We ran r2SCAN+rVV10 with HSE06 band edges on the ruthenium dioxide (110)–bismuth oxybromide monolayer interface (remark: this method failed a lab check: a barrier's change between two contacts, against spectra) and found that its Schottky barrier height for holes is 2.76 eV.

We ran r2SCAN with HSE06 band edges on a crystalline NbZrC$_2$/alumina stack, with 4.5 O/nm² at the interface (remark: a learned potential made the glass; doubtful) and found that its Schottky barrier height for holes is 4.49 eV.

When a LuW/alumina stack is calculated with r2SCAN with HSE06 band edges (remark: a learned potential made the glass; doubtful), the Schottky barrier height for holes is 4.936 eV.

We ran r2SCAN with HSE06 band edges on a crystalline NbTa/alumina stack (remark: a learned potential made the glass; doubtful) and found that its Schottky barrier height for holes is 4.307 eV.